Computed values

formula, space group, functional, result
Ra₃Ba, "P6₃/mmc, No. 194", r²SCAN, unit cell volume (Z = 2) 571.4 Å³
EuZn₂P₂, "P3̄m1, No. 164", B3LYP, unit cell volume (5 atoms) 106.2 Å³
Ta2W3C2N3, Amm2, GGA-PBEsol, unit cell volume 208.4 Å³; number of formula units Z 2; volume per atom 10.42 Å³
CrRhGe, "P6̄2m, No. 189", r²SCAN, unit cell volume 133.6 Å³; number of formula units Z 3; volume per atom 14.84 Å³
Ni₄ZnCuAl₂, "Cmmm, No. 65", GGA-PBEsol, unit cell volume 182.2 Å³; number of formula units Z 2; volume per atom 11.39 Å³
Sr₂SiP₄, "I4̄2d, No. 122", r²SCAN, unit cell volume 670.0 Å³; number of atoms in the cell 28
RuIrO₃, "Pm, No. 6", r²SCAN, unit cell volume (Z = 14) 769.3 Å³
CsTeSe₃, "P2₁/c, No. 14", r²SCAN+rVV10, unit cell volume 671.8 Å³; number of formula units Z 4
AsP, R3m, PBE+D3(BJ), "unit cell volume (hexagonal axes, Z = 3) 109.6 Å³"
Sc₄PSe₃, "Pm3̄m, No. 221", r²SCAN, unit cell volume 159.1 Å³; number of atoms in the cell 8
Ra₂BaTiS₅, "Fmmm, No. 69", r²SCAN+rVV10, unit cell volume (72 atoms) 2056 Å³
Ni2GeSi, P21/m, r²SCAN, unit cell volume 100.9 Å³; number of formula units Z 2
Mn₃CoP₄, "Pm, No. 6", GGA-PBEsol, unit cell volume (8 atoms) 88.48 Å³; volume per atom 11.06 Å³
LiSc₂TaO₆, "R3, No. 146", r²SCAN+D3(BJ), unit cell volume (hexagonal axes) 341.3 Å³; number of formula units Z 3
K₂AgBi, "Cmcm, No. 63", r²SCAN+rVV10, unit cell volume (16 atoms) 555.8 Å³; volume per atom 34.74 Å³
HfZrSe₄, "R3̄m, No. 166", GGA-PBEsol, "unit cell volume (hexagonal axes, 18 atoms) 378.7 Å³"